ordered Mg0.8Zn0.2Se [R3m]; HSE06; volume of the conventional unit cell (hexagonal axes): 771.9 Å³; number of atoms in the cell: 30
In4Co intermetallic [Ibam]; PBEsol; unit cell volume: 432.6 Å³; number of formula units Z: 4
MgFeAl4 intermetallic [Pmma]; r²SCAN; unit cell volume (12 atoms): 192.0 Å³
RbTl2AlF6 [R-3m]; r²SCAN; unit cell volume (hexagonal axes, Z = 3): 548.7 Å³